DFT results

PBEsol predicts that tetragonal ordered ZnSe0.2S0.8 (space group I-4m2) (temperature: 300) has a maximum directional κ_lat at T = 300 K from the phonon BTE with PBEsol force constants of 19.70 W/(m K), a directionally averaged isotopically pure lattice thermal conductivity κ_lat at 300 K from the Boltzmann transport equation with the PBEsol functional of 19.21 W/(m K), a 4ph share of the total scattering rate of heat-carrying phonons in a PBEsol phonon BTE calculation at 300 K of 17.4 %, a MFP above which phonons contribute half of κ_L at 300 K from the Boltzmann transport equation with PBEsol of 247.6 nm, a lattice thermal conductivity along the a axis at 300 K from the Boltzmann transport equation with the PBEsol functional of 19.70 W/(m K) and a κ_ph,b (300 K, PBEsol BTE) of 19.70 W/(m K).
PBEsol gives MgZn3Se4 (space group P-43m) (temperature: 300) a maximum directional κ_lat at T = 300 K from the phonon BTE with PBEsol force constants of 11.79 W/(m K), a directionally averaged isotopically pure lattice thermal conductivity κ_lat at 300 K from the Boltzmann transport equation with the PBEsol functional of 12.27 W/(m K), a 4ph share of the total scattering rate of heat-carrying phonons in a PBEsol phonon BTE calculation at 300 K of 16.3 %, a MFP above which phonons contribute half of κ_L at 300 K from the Boltzmann transport equation with PBEsol of 159.3 nm, a lattice thermal conductivity along the a axis at 300 K from the Boltzmann transport equation with the PBEsol functional of 11.79 W/(m K) and a κ_ph,b (300 K, PBEsol BTE) of 11.79 W/(m K).